Simulation summary

Formula; Symmetry; System; Theory; Result
C₁₂H₇ClFN₃; P1̄, triclinic; -; r²SCAN+rVV10; "distance to the convex hull 350 meV per atom; cohesive energy (E_coh) 5.27 eV/atom; density ρ 1.65 g/cc"
MnCo4Ga3; R-3m; -; PBEsol+DMFT; "largest persistent d-electron local moment in the paramagnet 3.341 Bohr magnetons; largest instantaneous d-electron local moment 3.539 Bohr magnetons"
CuPd(110)/NaF(110) interface; -; -; r²SCAN+rVV10 with HSE06 band edges; electron barrier height 3.96 eV
Mg2UTeO8; Cmmm; -; DFT-r2SCAN; calculated energy band gap 1.7 eV
NaYI₄; P2/m, monoclinic; -; r²SCAN+rVV10; "in-plane electron mass 0.69 m₀; DOS effective mass md* of the conduction band 3.4 m₀; conduction band effective density of states Nc at room temperature 1.6e+20 per cm³; energy separation between the two lowest conduction bands 1.12 eV; mh 1.4 m₀; hole eff. mass (in-plane) 1.4 m₀"
CaSO; Imm2; -; DFT-r2SCAN; heat of formation -1.9 eV/atom
ZnPdGa2Te5; P63/mmc; -; r²SCAN+rVV10; "density ρ 5.83 g/cc; decomposition energy ΔEd (compound minus competing phases) 143 meV per atom; cohesive energy (E_coh) 3.04 eV/atom; total density of states (TDOS) at EF 0.25 per eV per atom"
CeHO; R3̄m, rhombohedral; -; r²SCAN shifted to the HSE06 gap; "index of refraction at 589 nm for light polarized perpendicular to the c-axis 2.43; c-axis refractive index at 589 nm 2.53"
MgMnV(PO4)2F2; P1; -; r²SCAN+U shifted to the HSE06 gap; "calculated absorption onset energy minus bandgap 0.01 eV; energy at which direct absorption first reaches 10 per micrometre 1.80 eV; ideal solar cell efficiency for a 0.5 μm thick absorber with direct absorption only 23.0 %"
Ni2InSeS2; Cc; -; DFT-r2SCAN; "shear modulus μ 23.7 GPa; elastic modulus 63.4 GPa; lateral contraction ratio ν 0.33; density ρ 5.13 g/cc; bulk modulus under hydrostatic loading 62.6 GPa; universal anisotropy 1.7"
B₂PAs; P4̄m2, tetragonal; under 12 GPa pressure; DFT-HSE06; calculated energy band gap 1.7 eV
BaRuZnGe2; I-4m2; -; DFT-r2SCAN; "density ρ 6.785 g/cc; mean nearest-neighbour (NN) spacing 2.671 Å; unit-cell parameter a 4.117 Å; c 12.97 Å; mean bond length between the Zn site and its 4 nearest neighbours 2.474 Å"